DD-RSH-CAM gives phosphorus on the aluminum site in B3 aluminum phosphide a zero-phonon transition energy for hole capture by the q = +1 defect of 1.39 eV, a relaxation energy for hole capture in charge state +1 of 0.33 eV, a mean phonon energy ħω for hole capture at q = +1 of 43 meV, a lower-bound Huang-Rhys factor for capture of a hole by the defect with charge +1 of 7.8, a classical energy barrier for hole capture by multiphonon emission at charge +1 of 0.84 eV and an emission peak energy for radiative hole capture in charge state +1 of 1.06 eV.
r2SCAN with HSE06 band edges gives Tb on Mg's site in beta-MgMoO4 (C2/m) (site 4i at 0.2 0 0.36) (remark: further charges may be stable) a zero-phonon transition energy for hole capture by the q = 0 defect of 3.56 eV, a relaxation energy for hole capture in charge state 0 of 1.14 eV, a mean phonon energy ħω for hole capture at q = 0 of 83 meV, a lower-bound Huang-Rhys factor for capture of a hole by the defect with charge 0 of 13.7, a classical energy barrier for hole capture by multiphonon emission at charge 0 of 1.30 eV and an emission peak energy for radiative hole capture in charge state 0 of 2.43 eV.
r2SCAN+rVV10 with HSE06 band edges predicts that lithium at the cadmium position in MgCdSe2 (R3m) (remark: further charges may be stable) has a zero-phonon line for electron capture in charge state 0 of 1.83 eV, a structural relaxation energy after a defect of charge 0 captures an electron of 0.56 eV, a mean phonon energy Eph for capture of an electron by the 0 charge state of 29 meV, a Huang–Rhys factor (lower bound) for electron capture in the 0 charge state of 19.3, a classical activation energy for non-radiative electron capture by a centre of charge 0 of 0.73 eV and a peak emission energy Eem for electron capture at charge 0 (if radiative) of 1.28 eV.
HSE06 gives carbon at the oxygen position in ceria (CeO2) (remark: further charges may be stable) a zero-phonon transition energy for hole capture by the q = -1 defect of 2.56 eV, a relaxation energy for hole capture in charge state -1 of 0.70 eV, a mean phonon energy ħω for hole capture at q = -1 of 46 meV, a lower-bound Huang-Rhys factor for capture of a hole by the defect with charge -1 of 15.1, a classical energy barrier for hole capture by multiphonon emission at charge -1 of 1.23 eV and an emission peak energy for radiative hole capture in charge state -1 of 1.86 eV.
r2SCAN with HSE06 band edges predicts that a vacant boron site in cadmium pyroborate (Cd2B2O5) (P-1) (site 2i at 0.32 0.87 0.18) has a zero-phonon transition energy for hole capture by the q = -1 defect of 2.31 eV, a relaxation energy for hole capture in charge state -1 of 1.17 eV, a classical energy barrier for hole capture by multiphonon emission at charge -1 of 0.28 eV and an emission peak energy for radiative hole capture in charge state -1 of 1.14 eV.
r2SCAN with HSE06 band edges gives Li on Mg's site in MgSn(BO3)2 (R-3) (remark: further charges may be stable) a zero-phonon line for electron capture in charge state 0 of 4.37 eV, a structural relaxation energy after a defect of charge 0 captures an electron of 1.21 eV, a mean phonon energy Eph for capture of an electron by the 0 charge state of 94 meV, a Huang–Rhys factor (lower bound) for electron capture in the 0 charge state of 12.9, a classical activation energy for non-radiative electron capture by a centre of charge 0 of 2.06 eV and a peak emission energy Eem for electron capture at charge 0 (if radiative) of 3.16 eV.
r2SCAN with HSE06 band edges predicts that Al on Zn's site in Zn3WN4 (Pmn21) (site 4b at 0.25 0.33 0.5) (remark: further charges may be stable) has a zero-phonon transition energy for hole capture by the q = 0 defect of 3.31 eV, a relaxation energy for hole capture in charge state 0 of 0.43 eV, a mean phonon energy ħω for hole capture at q = 0 of 89 meV, a lower-bound Huang-Rhys factor for capture of a hole by the defect with charge 0 of 4.8, a classical energy barrier for hole capture by multiphonon emission at charge 0 of 4.83 eV and an emission peak energy for radiative hole capture in charge state 0 of 2.88 eV.
r2SCAN+rVV10 with HSE06 band edges predicts that titanium at the vanadium position in α-vanadium pentoxide has a zero-phonon line for electron capture in charge state 0 of 1.91 eV, a structural relaxation energy after a defect of charge 0 captures an electron of 1.19 eV, a mean phonon energy Eph for capture of an electron by the 0 charge state of 71 meV, a Huang–Rhys factor (lower bound) for electron capture in the 0 charge state of 16.7 and a classical activation energy for non-radiative electron capture by a centre of charge 0 of 0.11 eV.